Calculated properties

r2SCAN+rVV10 gives Tl4SiS4 in Cc, #9 a density of states effective mass for electrons of 1.6 m0, an effective density of states in the conduction band at 300 K of 5e+19 cm^-3, an energy distance from the lowest conduction band to the next of 0.00 eV, a hole effective mass m_h* of 1.5 m0, a hole DOS effective mass of 1.7 m0 and a hole effective density of states (Nv) at 300 K of 5.6e+19 cm^-3.
r2SCAN+rVV10 gives C16H12N2S3 in P-1, #2 a density of states effective mass for electrons of 11 m0, an effective density of states in the conduction band at 300 K of 9.4e+20 cm^-3, an energy distance from the lowest conduction band to the next of 0.00 eV, a hole effective mass m_h* of 9.5 m0, a hole DOS effective mass of 5.6 m0 and a hole effective density of states (Nv) at 300 K of 3.3e+20 cm^-3.
r2SCAN+U predicts that yttrium bismuth chromium oxide (YBiCr2O8) in F222, #22 has a density of states effective mass for electrons of 8.5 m0, an effective density of states in the conduction band at 300 K of 6.3e+20 cm^-3, a ΔE to next CB (same spin) of 0.02 eV, an energy of the opposite-spin conduction band minimum above the CBM of 0.81 eV, a hole effective mass m_h* of 2.9 m0 and a hole DOS effective mass of 2.0 m0.
r²SCAN predicts that Ca2OsIO6 in C2/m, #12 has a density of states effective mass for electrons of 1.9 m0, an effective density of states in the conduction band at 300 K of 6.3e+19 cm^-3, a ΔE to next CB (same spin) of 0.46 eV, a hole effective mass m_h* of 2.2 m0, a hole DOS effective mass of 5.3 m0 and a hole effective density of states (Nv) at 300 K of 3.1e+20 cm^-3.
r²SCAN gives Sc2TiS4 in C2/m a density of states effective mass for electrons of 4.0 m0, an effective density of states in the conduction band at 300 K of 2e+20 cm^-3, a ΔE to next CB (same spin) of 0.03 eV, a hole effective mass m_h* of 1.4 m0, a hole DOS effective mass of 2.2 m0 and a hole effective density of states (Nv) at 300 K of 8.3e+19 cm^-3.
r²SCAN gives cadmium aluminum rhodium oxide (CdAlRhO4) in P4122, #91 a density of states effective mass for electrons of 0.43 m0, an effective density of states in the conduction band at 300 K of 7e+18 cm^-3, an energy distance from the lowest conduction band to the next of 0.25 eV, a hole effective mass m_h* of 13 m0, a hole DOS effective mass of 13 m0 and a hole effective density of states (Nv) at 300 K of 1.2e+21 cm^-3.
r²SCAN predicts that Ca2YSbO6 in R3, #146 has a density of states effective mass for electrons of 0.50 m0, an effective density of states in the conduction band at 300 K of 8.7e+18 cm^-3, an energy distance from the lowest conduction band to the next of 1.74 eV, a hole effective mass m_h* of 6.2 m0, a hole DOS effective mass of 12 m0 and a hole effective density of states (Nv) at 300 K of 9.8e+20 cm^-3.
r²SCAN predicts that GaAs3O9 in Cc has a density of states effective mass for electrons of 0.48 m0, an effective density of states in the conduction band at 300 K of 8.4e+18 cm^-3, an energy distance from the lowest conduction band to the next of 1.67 eV, a hole effective mass m_h* of 5.4 m0, a hole DOS effective mass of 6.4 m0 and a hole effective density of states (Nv) at 300 K of 4.1e+20 cm^-3.
r2SCAN+U gives protactinium ruthenium vanadium oxide (PaRuV2O8) in Cmmm, #65 a density of states effective mass for electrons of 9.8 m0, an effective density of states in the conduction band at 300 K of 7.8e+20 cm^-3, a ΔE to next CB (same spin) of 0.09 eV, a hole effective mass m_h* of 2.0 m0, a hole DOS effective mass of 3.6 m0 and a hole effective density of states (Nv) at 300 K of 1.7e+20 cm^-3.
r2SCAN+U gives strontium tantalum molybdenum oxide (Sr2TaMoO6) in Fm-3m, #225 a density of states effective mass for electrons of 1.4 m0, an effective density of states in the conduction band at 300 K of 4.3e+19 cm^-3, a ΔE to next CB (same spin) of 0.81 eV, a hole effective mass m_h* of 1.6 m0, a hole DOS effective mass of 3.1 m0 and a hole effective density of states (Nv) at 300 K of 1.3e+20 cm^-3.
r2SCAN+rVV10 predicts that RbAgZrCl6 in P-31c has a density of states effective mass for electrons of 4.4 m0, an effective density of states in the conduction band at 300 K of 2.3e+20 cm^-3, an energy distance from the lowest conduction band to the next of 0.00 eV, a hole effective mass m_h* of 17 m0, a hole DOS effective mass of 20 m0 and a hole effective density of states (Nv) at 300 K of 2.3e+21 cm^-3.
r²SCAN gives K3Cu2HP4O14 in P-1, #2 a density of states effective mass for electrons of 17 m0, an effective density of states in the conduction band at 300 K of 1.8e+21 cm^-3, a ΔE to next CB (same spin) of 0.00 eV, a hole effective mass m_h* of 7.8 m0, a hole DOS effective mass of 6.2 m0 and a hole effective density of states (Nv) at 300 K of 3.8e+20 cm^-3.